First-principles data

According to r2SCAN+rVV10, CsPdI2Br6 (space group No. 5) has a cell volume (Z = 2) of 819.0 Å³.

According to r2SCAN+D3(BJ)-ATM+SOC, IrAgS4 (space group No. 10) has a volume of the unit cell (6 atoms) of 111.3 Å³.

According to r2SCAN, LaCu6Ti8O24 (space group No. 47) has a unit-cell volume of 403.3 Å³, a number of atoms in the cell of 39 and a volume per atom of 10.34 Å³.

At the r2SCAN level, Ca5Sn2 (space group No. 66) shows a unit cell volume (Z = 4) of 910.8 Å³.

According to r2SCAN, Ti10Ga3Sb3 (space group No. 189) has a unit cell volume (Z = 1) of 280.6 Å³ and a volume per atom of 17.54 Å³.

According to PET-MAD-S 1.6+D3(BJ) (machine-learned potential), PoSbBr (space group No. 156) has a unit cell volume (3 atoms) of 99.36 Å³.

According to r2SCAN, La2MgPt3Zn4 (space group No. 115) has a conventional cell volume of 197.2 Å³ and a number of formula units Z of 1.

At the rev-vdW-DF2 level, HfSnS2Se2 (space group No. 6) shows a conventional cell volume (6 atoms) of 147.8 Å³ and a volume per atom of 24.63 Å³.

At the PBEsol level, HgTa2O6 (space group No. 136) shows a conventional cell volume of 229.5 Å³ and a number of formula units Z of 2.

According to r2SCAN+rVV10, HfNF (space group No. 166) has a unit cell volume (hexagonal axes) of 205.4 Å³ and a number of formula units Z of 6.

At the TM level, Cd5SnS5Te (space group No. 156) shows a cell volume V (12 atoms) of 264.9 Å³.

At the HSE06 level, In2C3N6 (space group No. 12) shows a volume of the conventional unit cell of 256.7 Å³ and a number of formula units Z of 2.